Simulation summary

According to r2SCAN meta-GGA, Ti4Fe2O (Fd-3m) has a V$_{zz}$ at the Fe nucleus of -0.92 ×10²¹ V/m², an EFG asymmetry (Fe) of 0.00, a V$_{zz}$ at the O nucleus of -0.11 ×10²¹ V/m², an EFG asymmetry (O) of 0.00, an O quadrupolar coupling constant C$_Q$ (absolute value) of 0.068 MHz and a highest ν$_{NQR}$(O) of 0.020 MHz.
According to r2SCAN+rVV10, Ba2(CN2)BrCl (Cm) has a V$_{zz}$ at the C nucleus of -4.07 ×10²¹ V/m², an EFG asymmetry (C) of 0.03, a V$_{zz}$ at the Br nucleus of 0.31 ×10²¹ V/m², an EFG asymmetry (Br) of 0.26, a Br quadrupolar coupling constant C$_Q$ (absolute value) of 2.28 MHz and a highest ν$_{NQR}$(Br) of 1.15 MHz.
According to r2SCAN meta-GGA, Ba$_6$Cu$_2$Sn$_7$ (C2/m, no. 12) has a V$_{zz}$ at the Cu nucleus of -2.00 ×10²¹ V/m², an EFG asymmetry (Cu) of 0.08, a Cu quadrupolar coupling constant C$_Q$ (absolute value) of 10.6 MHz and a highest ν$_{NQR}$(Cu) of 5.31 MHz.
At the r2SCAN+rVV10 level, LuTeAt (Pmmn, no. 59) shows a V$_{zz}$ at the At nucleus of -39.1 ×10²¹ V/m² and an EFG asymmetry (At) of 0.01.
According to r2SCAN+rVV10, RbMg$_4$Bi$_2$As (P4/mmm, no. 123) has a V$_{zz}$ at the Rb nucleus of -0.47 ×10²¹ V/m², an EFG asymmetry (Rb) of 0.00, a Rb quadrupolar coupling constant C$_Q$ (absolute value) of 1.53 MHz, a highest ν$_{NQR}$(Rb) of 0.766 MHz, a V$_{zz}$ at the Mg nucleus of -1.65 ×10²¹ V/m² and an EFG asymmetry (Mg) of 0.24.
According to r2SCAN meta-GGA, BaIr2Si2 (I4/mmm) has a V$_{zz}$ at the Ba nucleus of -12.1 ×10²¹ V/m², an EFG asymmetry (Ba) of 0.00, a Ba quadrupolar coupling constant C$_Q$ (absolute value) of 68.8 MHz, a highest ν$_{NQR}$(Ba) of 34.4 MHz, a V$_{zz}$ at the Si nucleus of 1.48 ×10²¹ V/m² and an EFG asymmetry (Si) of 0.00.
At the r2SCAN meta-GGA level, ordered LiBr$_{0.2}$Cl$_{0.8}$ (C2/m, no. 12) shows a V$_{zz}$ at the Br nucleus of -2.35 ×10²¹ V/m², an EFG asymmetry (Br) of 0.34, a Br quadrupolar coupling constant C$_Q$ (absolute value) of 17.6 MHz and a highest ν$_{NQR}$(Br) of 8.95 MHz.
At the r2SCAN meta-GGA level, Gd$_6$CrSi$_2$S$_{14}$ (P1, no. 1) shows a V$_{zz}$ at the Cr nucleus of -6.02 ×10²¹ V/m², an EFG asymmetry (Cr) of 0.09, a Cr quadrupolar coupling constant C$_Q$ (absolute value) of 21.8 MHz and a highest ν$_{NQR}$(Cr) of 10.9 MHz.
At the r2SCAN+rVV10 level, C$_{18}$H$_{14}$BrNO (P2$_1$, no. 4) shows a V$_{zz}$ at the O nucleus of 12.6 ×10²¹ V/m², an EFG asymmetry (O) of 0.21, an O quadrupolar coupling constant C$_Q$ (absolute value) of 7.83 MHz, a highest ν$_{NQR}$(O) of 2.33 MHz, a V$_{zz}$ at the N nucleus of -7.69 ×10²¹ V/m² and an EFG asymmetry (N) of 0.14.
According to r2SCAN meta-GGA, LaPO4 (I41/a) has a V$_{zz}$ at the O nucleus of 9.11 ×10²¹ V/m², an EFG asymmetry (O) of 0.28, an O quadrupolar coupling constant C$_Q$ (absolute value) of 5.64 MHz and a highest ν$_{NQR}$(O) of 1.67 MHz.
At the r2SCAN meta-GGA level, Ca$_3$La$_2$N$_4$ (C2/m, no. 12) shows a V$_{zz}$ at the La nucleus of -35.0 ×10²¹ V/m², an EFG asymmetry (La) of 0.29, a La quadrupolar coupling constant C$_Q$ (absolute value) of 174 MHz and a highest ν$_{NQR}$(La) of 37.1 MHz.
According to r2SCAN+U, Na$_3$Cr$_3$GeO$_8$ (R$\bar{3}$m, no. 166) has a V$_{zz}$ at the Na nucleus of -1.34 ×10²¹ V/m², an EFG asymmetry (Na) of 0.38, a Na quadrupolar coupling constant C$_Q$ (absolute value) of 3.38 MHz, a highest ν$_{NQR}$(Na) of 1.73 MHz, a V$_{zz}$ at the Cr nucleus of 1.73 ×10²¹ V/m² and an EFG asymmetry (Cr) of 0.55.
At the r2SCAN meta-GGA level, Sc$_2$WB$_6$ (P6/mmm, no. 191) shows a V$_{zz}$ at the B nucleus of -0.50 ×10²¹ V/m², an EFG asymmetry (B) of 0.58, a B quadrupolar coupling constant C$_Q$ (absolute value) of 0.489 MHz and a highest ν$_{NQR}$(B) of 0.258 MHz.
At the r2SCAN+rVV10 level, NaCa2SbCl8 (P2/m) shows a V$_{zz}$ at the Na nucleus of -0.51 ×10²¹ V/m², an EFG asymmetry (Na) of 0.84, a Na quadrupolar coupling constant C$_Q$ (absolute value) of 1.29 MHz, a highest ν$_{NQR}$(Na) of 0.714 MHz, a V$_{zz}$ at the Ca nucleus of -0.89 ×10²¹ V/m² and an EFG asymmetry (Ca) of 0.36.
At the r2SCAN meta-GGA level, Zr$_3$PtAu$_2$Al$_3$ (P$\bar{6}$2m, no. 189) shows a V$_{zz}$ at the Zr nucleus of -6.08 ×10²¹ V/m², an EFG asymmetry (Zr) of 0.86, a Zr quadrupolar coupling constant C$_Q$ (absolute value) of 25.9 MHz, a highest ν$_{NQR}$(Zr) of 7.00 MHz, a V$_{zz}$ at the Al nucleus of 0.77 ×10²¹ V/m² and an EFG asymmetry (Al) of 0.43.
According to r2SCAN meta-GGA, RbPtAtO$_6$ (P312, no. 149) has a V$_{zz}$ at the Rb nucleus of -7.14 ×10²¹ V/m², an EFG asymmetry (Rb) of 0.00, a Rb quadrupolar coupling constant C$_Q$ (absolute value) of 23.0 MHz, a highest ν$_{NQR}$(Rb) of 11.5 MHz, a V$_{zz}$ at the At nucleus of 20.8 ×10²¹ V/m² and an EFG asymmetry (At) of 0.00.